Simulation summary

* Sc4NbN5 [Immm]: r²SCAN hyperbolic spectral bandwidth Δ(ħω) 0.74 eV, average interband dielectric loss factor ε″ over the 800–2500 nm band 11
* BaNi3Au2 [P6/mmm]: r²SCAN hyperbolic spectral bandwidth Δ(ħω) 0.00 eV, average interband dielectric loss factor ε″ over the 800–2500 nm band 30
* Zr3Pd2CuAl3 [P-62m]: r²SCAN hyperbolic spectral bandwidth Δ(ħω) 0.00 eV, average interband dielectric loss factor ε″ over the 800–2500 nm band 39
* CaPdSn6 [Amm2]: r²SCAN hyperbolic spectral bandwidth Δ(ħω) 0.00 eV, average interband dielectric loss factor ε″ over the 800–2500 nm band 73